Simulation summary

V12RhPt3 [Pmmm] by DFT (r2SCAN) -> magnetic moment 0.00 μB/formula unit
Pb1 Pd2 Tm2 [P4/mbm, no. 127] by DFT (r2SCAN) (remark: 4f moments left out) -> magnetic moment 0.00 μB/formula unit
Al1 Mg1 Sr1 [Imma, no. 74] by DFT (r2SCAN) -> magnetic moment 0.00 μB/formula unit
F7 Tl1 V2 [P-1, no. 2] by r²SCAN+rVV10 -> magnetic moment 0.00 μB/formula unit
Al1 Ge1 La1 N4 Sr1 [I-4, no. 82] by hybrid DFT (HSE06) -> magnetic moment 0.00 μB/formula unit
Gd2 H2 K1 S2 [R-3m, no. 166] by DFT (r2SCAN) -> magnetic moment 0.00 μB/formula unit
C1 F1 Ga1 O3 [P63mc, no. 186] by r²SCAN+rVV10 -> magnetic moment 0.00 μB/formula unit
C3 Hf4 [C2/m, no. 12] by DFT (r2SCAN) -> magnetic moment 0.00 μB/formula unit
Co2 Mo1 Nb2 Ta1 [Fmm2, no. 42] by DFT (r2SCAN) -> magnetic moment 0.00 μB/formula unit
Co2 Fe1 Ir2 Mn1 Pb2 [P-4m2, no. 115] by DFT (PBEsol) (remark: another spin order may be lower) -> magnetic moment 10.61 μB/formula unit
Fe1 Ga2 Ni9 [P4/mmm, no. 123] by DFT (r2SCAN) -> magnetic moment 7.30 μB/formula unit
FeCo6Sb [P4/mmm] by LDA (VWN) (remark: another spin order may be lower) -> magnetic moment 9.10 μB/formula unit
As1 I6 Rb2 Tl1 [R-3, no. 148] by r²SCAN+rVV10 -> magnetic moment 0.00 μB/formula unit
Al1 As2 Cs1 Li4 S1 [Ibam, no. 72] by r²SCAN+rVV10 -> magnetic moment 0.00 μB/formula unit
Mo1 Re2 S4 Se2 [P-6m2, no. 187] by MS0 (remark: another spin order may be lower) -> magnetic moment 0.56 μB/formula unit
Cl2 Cs1 Li1 [P4/nmm, no. 129] by DFT (r2SCAN) -> magnetic moment 0.00 μB/formula unit